AuGa2Sc (P4/mmm) by DFT (r2SCAN) → closest Au–Ga contact distance 2.90 Å, closest Sc–Ga contact distance 2.90 Å